Pm-3m LaMg(100) on P4/nmm SnO(001) / r2SCAN+rVV10 with HSE06 band edges (remark: this method failed a lab check: a barrier's change between two metals on one substrate) / electron barrier -0.09 eV / hole barrier 0.33 eV
rutile IrO₂(110)/stannite Cu₂CdSnTe₄(001) interface / r2SCAN+rVV10 with HSE06 band edges (remark: this method failed a lab check: a barrier's change between two metals on one substrate) / electron barrier 0.388 eV / hole barrier 0.124 eV
cubic VN(100)/cubic InP(100) interface / r2SCAN+rVV10 with HSE06 band edges (remark: this method failed a lab check: a barrier's change between two metals on one substrate) / electron barrier 0.365 eV / hole barrier 1.02 eV
fcc Pt(110)/half-Heusler VFeSb(110) interface / r2SCAN+rVV10 with HSE06 band edges (remark: this method failed a lab check: a barrier's change between two metals on one substrate) / electron barrier 0.88 eV / hole barrier 0.56 eV
Co(0001)/rutile-type ZnF₂(110) interface / r2SCAN+rVV10 with HSE06 band edges / electron barrier 1.41 eV
Sb in place of Si at the interface of CoSi2(001) on Si(001), with half a plane of Co, 1.69×10¹⁴ per cm² / DFT-r2SCAN (remark: an idealized interface; this method failed its lab check) / electron barrier 0.58 eV / hole barrier 0.20 eV
Ir(111) on BeAl2O4(100) (olivine structure) / r2SCAN+rVV10 with HSE06 band edges / electron barrier 5.67 eV
Gd5Si3 on Si(001), with segregated Sb / r2SCAN with HSE06 band edges (remark: this method failed its lab check; 4f levels left out) / electron barrier 0.15 eV / hole barrier 0.97 eV
Mo(110)/SnO2-ended cubic perovskite-type BaSnO₃(001) interface / r2SCAN+rVV10 with HSE06 band edges / electron barrier -0.60 eV
B2 YAg(111)/rhombohedral Ga₂O₃(0001) interface / r2SCAN+rVV10 with HSE06 band edges (remark: this method failed a lab check: a barrier's change between two metals on one substrate) / electron barrier 0.45 eV / hole barrier 4.18 eV
Ti₃AlC₂/c-BN(001) contact / r2SCAN with HSE06 band edges (remark: this method failed its lab check) / electron barrier 2.08 eV / hole barrier 3.70 eV
Be on InAs(001) / r2SCAN with HSE06 band edges (remark: this method failed a lab check: a barrier's change between two contacts on one III–V crystal; this method failed a lab check: a barrier's change between two nitrides or other such compounds on Si or Ge) / electron barrier -0.554 eV / hole barrier 0.803 eV
Rh₂P/H-terminated diamond(111) contact / r2SCAN with HSE06 band edges (remark: this method failed its lab check) / electron barrier 4.82 eV / hole barrier 0.48 eV
CoSi₂(111) contact to PdSe₂ monolayer / r2SCAN+rVV10 with HSE06 band edges (remark: the sheet didn't stay whole; this method failed a lab check: a barrier's change between two contacts, against spectra) / electron barrier 0.973 eV / hole barrier 1.27 eV
Fd-3m YIr2(100) on Fm-3m CdO(100) / r2SCAN+rVV10 with HSE06 band edges (remark: this method failed a lab check: a barrier's change between two metals on one substrate) / electron barrier -0.750 eV / hole barrier 1.63 eV
a-Ti₀.₇Ta₀.₃O₂.₁₅ on a GaN substrate / r2SCAN with hybrid band edges (remark: a learned potential made the glass; this method failed a lab check: barrier for electrons) / electron barrier 0.698 eV
InP₃/SiGe(100) contact / r2SCAN with HSE06 band edges (remark: this method failed its lab check) / electron barrier 1.04 eV / hole barrier 0.00 eV
cubic ScAl₃(100)/rhombohedral InSe(0001) interface / r2SCAN+rVV10 with HSE06 band edges (remark: this method failed a lab check: a barrier's change between two metals on one substrate) / electron barrier 0.22 eV / hole barrier 0.91 eV
La on Ge(111) / r2SCAN with HSE06 band edges / electron barrier 0.45 eV / hole barrier 0.20 eV
rhombohedral Y₂C(0001)/cubic CdTe(110) interface / r2SCAN+rVV10 with HSE06 band edges (remark: this method failed a lab check: a barrier's change between two metals on one substrate) / electron barrier 0.05 eV / hole barrier 1.24 eV
a-Sn₀.₆Ta₀.₄O₂.₂ on a GaN substrate / r2SCAN with hybrid band edges (remark: a learned potential made the glass; this method failed a lab check: barrier for electrons) / electron barrier 0.011 eV
amorphous GeO2 on InP / r2SCAN with hybrid band edges (remark: a learned potential made the glass; this method failed its lab check) / electron barrier 1.471 eV / hole barrier 3.845 eV
fcc Pt(100)/tetragonal Ba₂OTe(001) interface / r2SCAN+rVV10 with HSE06 band edges (remark: this method failed a lab check: a barrier's change between two metals on one substrate) / electron barrier 0.228 eV / hole barrier 2.19 eV
cubic PtAl(100)/cubic RuGe(100) interface / r2SCAN+rVV10 with HSE06 band edges (remark: this method failed a lab check: a barrier's change between two metals on one substrate) / electron barrier 0.322 eV / hole barrier 0.228 eV